{"compound": "titanium carbide (100) grown on zirconium disulfide (0001)", "method": "r2SCAN+rVV10", "shortest distance across [Å]": 2.75, "interface dipole [eV]": -0.74}
{"compound": "Sr₂SnSe₄", "space_group": "P2₁/m", "method": "r2SCAN+rVV10", "nearest neighbours (Sn–Se) [Å]": 2.50, "nearest neighbours (Sr–Se) [Å]": 3.11}
{"compound": "BeMgSn₂As₄", "space_group": "I4̄2m", "method": "PET-OMAD-S (machine-learned potential)", "lowest optical phonon at the zone centre (negative if imaginary) [cm⁻¹]": 63.06}
{"compound": "phenakite-type beryllium phosphorus nitride", "method": "r2SCAN", "isochoric specific heat at 298 K [J/(g K)]": 0.679}